| Formula | Symmetry | Theory | Result |
|---|---|---|---|
| Na4MgCdPb2 | P-6m2 | DFT (r2SCAN) | unit cell volume (8 atoms) 228.2 Å³ |
| RhZrNb2S6 | P6322 | DFT (r2SCAN) | unit cell volume (20 atoms) 363.4 Å³; volume per atom 18.17 Å³ |